Calculated properties

[DFT-r2SCAN] Y-Pd-Ga compound Y3Pd3Ga8 in Immm: unit cell volume = 504.8 Å³, number of atoms in the cell = 28
[DFT-PBE] Cd12Se9Te2S in Cm: cell volume = 1464 Å³, number of formula units Z = 2